Simulation summary

r²SCAN + SOC gives electrons in AgSbTe2 (R-3m) (remark: The undoped crystal's own electrons and holes change the coefficient by 10 μV/K or more up to 10²⁰ per cm³ at 300 K, up to 10²¹ at 600 K and up to 10²¹ at 900 K, and the second set's often at heavier doping and lower temperature too. Those values, of which some even have their sign reversed, hang on the overlap, and on giving electrons and holes the same relaxation time. r2SCAN can close a real gap. HSE06 gives these bands no gap) a thermoelectric power at 900 K and a carrier density of 1e+18 cm⁻³ of 16 μV K⁻¹, a thermoelectric power at 900 K and a carrier density of 1e+19 cm⁻³ of 16 μV K⁻¹, a thermoelectric power at 900 K and a carrier density of 1e+20 cm⁻³ of 12 μV K⁻¹ and a thermoelectric power at 900 K and a carrier density of 1e+21 cm⁻³ of -38 μV K⁻¹.